DFT results

Task: estimate the r2SCAN+rVV10 result for C2H10O3S in P2_1/c.
Answer: electron density-of-states effective mass 2.4 mₑ, conduction band effective density of states Nc at room temperature 9.2e+19 cm⁻³, energy difference between the first and second conduction bands 0.00 eV, effective mass (holes) 6.9 mₑ, hole density-of-states effective mass 7.1 mₑ and hole effective density of states (Nv) at room temperature 4.7e+20 cm⁻³

Q: What does r2SCAN give for NiIr3 in C2/m?
A: The density of states at the Fermi energy is 0.92 per eV per atom.

Task: estimate the r2SCAN result for LiAcPd2Ge2 in P-3m1.
Answer: EFG tensor eigenvalue Vzz for Pd 1.87 ×10²¹ V/m², EFG asymmetry parameter η at the Pd site 0.00, absolute value of the nuclear quadrupole coupling constant of palladium 29.9 MHz, highest zero-field quadrupole resonance frequency of the Pd nuclei 8.96 MHz, EFG tensor eigenvalue Vzz for Ge -4.05 ×10²¹ V/m² and EFG asymmetry parameter η at the Ge site 0.00

Task: estimate the r2SCAN result for Sc3Au5 in P-62m.
Answer: reflectance (λ = 450 nm) 45 %, reflectance (λ = 550 nm) 57 %, reflectance (λ = 633 nm) 48 % and reflectance (λ = 650 nm) 47 %

Q: What does r2SCAN+rVV10 give for an Al(111)/Al2O3(01−12) (corundum structure) stack (remark: this method failed a lab check: a work of adhesion's change between two substrates)?
A: The reversible work per unit area to separate the interface into two free surfaces is 1.24 J/m2, the work of adhesion Wad (at most 2γ_metal) is 1.24 J/m2 and the wetting angle θ is 78.2 degrees.
As measured, Al on Al2O3 (α) has a work of adhesion of 0.9 J/m² (single crystal, liquid metal, approximate value).

Task: estimate the r2SCAN result for dititanium nitride (Ti2N) in P-3m1 (at the lattice parameters of Hf2N).
Answer: lowest zone-center optical phonon frequency (negative if imaginary) 185.9 cm-1

Task: estimate the r2SCAN with HSE06 band edges result for Cl on F's site in Cs2HfF6 in P-3m1 (remark: further charges may be stable).
Answer: ZPL (e⁻ capture at q = +1) 7.69 eV, lattice relaxation energy for electron capture by the +1 charge state 2.75 eV, PL band maximum ħω_max for radiative capture of a CBM electron in charge state +1 4.94 eV and 300 K emission peak width (FWHM) for capture of a CBM electron by the +1 charge state 0.93 eV

Task: estimate the r2SCAN with HSE06 band edges result for Zn vacancy in AgZnPO4 in P21 (site 2a at 0.48 0.69 0.17) (remark: further charges may be stable).
Answer: ZPL (e⁻ capture at q = -1) 1.44 eV, lattice relaxation energy for electron capture by the -1 charge state 1.31 eV, ⟨ħω⟩ (e⁻ capture, initial q = -1) 57 meV and classical electron capture barrier for charge state -1 0.00 eV

Task: estimate the HSE06 result for CaPb2O5 in P-1 (remark: doubtful: it includes the strain energy of another functional's geometry).
Answer: enthalpy of formation -1.39 eV per atom

Task: estimate the r2SCAN+rVV10 result for Tl2InNpI6 in R3.
Answer: shortest Np–I bond length 3.11 Å, shortest In–I bond length 3.37 Å and shortest Tl–I bond length 3.45 Å

Q: What does r2SCAN+rVV10 give for amorphous AlBaSiLaON (21.5 at.% Al, 10.3 at.% Ba, 7.7 at.% Si, 3.4 at.% La, 44.4 at.% O and 12.5 at.% N) (remark: a learned potential made the glass; this method failed its lab check; its conductivities tend to be low)?
A: The AF thermal conductivity at 100 K is 0.335 W/(m K), the AF thermal conductivity at 150 K is 0.472 W/(m K), the AF thermal conductivity at 200 K is 0.571 W/(m K), the AF thermal conductivity at 250 K is 0.642 W/(m K), the AF thermal conductivity at 400 K is 0.760 W/(m K) and the AF thermal conductivity at 500 K is 0.799 W/(m K).

Q: What does r2SCAN give for MgIn2SnO6 in R3?
A: The elastic stiffness constant C15 is -2.8 GPa.

Q: What does r2SCAN give for RuAl3 in Cmcm?
A: The λ is 0.444 and the electronic mean free path at room temperature is 6.812 nm.

Q: What does r2SCAN give for LiPdCd in P3m1?
A: The density of states at the Fermi energy is 0.27 per eV per atom.

Task: estimate the r2SCAN result for La11Mn3C18 in R-3.
Answer: elastic stiffness constant C11 194 GPa, elastic stiffness constant C12 83.8 GPa, elastic stiffness constant C13 54.4 GPa, elastic stiffness constant C33 186 GPa, elastic stiffness constant C44 36.7 GPa and elastic stiffness constant C14 -0.3 GPa

Task: estimate the r2SCAN+U shifted to the HSE06 gap result for CaNiPt3O8 in R-3m.
Answer: direct optical absorption onset E_onset at 1 μm⁻¹ 3.92 eV, theoretical onset–gap separation (E_onset − E_gap) 0.28 eV, direct optical absorption onset E_onset at 10 μm⁻¹ 4.18 eV, α at 589 nm (direct transitions only) 0.00 per μm and ideal solar cell efficiency for a 0.5 μm thick absorber with direct absorption only 0.3 %

Task: estimate the r2SCAN result for Ca2AgGeSi2 in Fmmm.
Answer: absorption cross section per unit volume of a small sphere in water from 400 to 700 nm 10 μm²/μm³ and absorption cross section per unit volume of a small sphere in water from 700 to 1350 nm 5.1 μm²/μm³

Q: What does an optimally tuned hybrid (PBE-based, with a spin-orbit correction) give for Zn4B6O13 in I-43m?
A: The theoretical energy difference ΔEg between the smallest direct and fundamental band gaps using the optimally tuned (OT) hybrid is 0.18 eV.

Task: estimate the r2SCAN with HSE06 band edges result for a Be substitutional on Al (Be_Al) in hexagonal tungsten bronze-type aluminium fluoride (4a site at x = 0, y = 0, z = 0, growth conditions giving the lowest defect formation energy) (remark: further charges may be stable).
Answer: defect formation energy ΔHD,q (q = 0, EF = EV) 1.46 eV and defect formation energy ΔHD,q (q = -1, EF = EV) 5.27 eV

Task: estimate the MACE-MPA-0+D3(BJ) (machine-learned potential) result for RbSbO2 in C2/c.
Answer: enthalpy of formation -1.72 eV per atom

Q: What does r2SCAN+rVV10 give for C16H10 in P2_1/c?
A: The theoretical min. direct gap is 2.38 eV.

Q: What does r2SCAN give for Zn2GaO2N in Cmc2_1?
A: The rms vibrational amplitude of zinc along a single axis at T = 298 K is 0.080 Å, the rms vibrational amplitude of gallium along a single axis at T = 298 K is 0.067 Å, the rms vibrational amplitude of oxygen along a single axis at T = 298 K is 0.076 Å and the rms vibrational amplitude of nitrogen along a single axis at T = 298 K is 0.073 Å.

Task: estimate the PBEsol+DMFT result for IrCoPb2 in P4/mmm.
Answer: largest local d moment surviving at long times in the paramagnet 1.139 μB, maximum short-time (τ = 0) d-shell moment 1.661 μB and ratio of the quasiparticle effective mass to the band mass 2.666

Q: What does HSE06 give for Hf on Al's site next to N on O's site in α-Al2O3 in R-3c (remark: Hf_Al–N_O(+4) may not be converged; N_O(+4) may not be converged)?
A: The Eb (p-type limit, EF = Ev, positive means attraction) is -1.46 eV.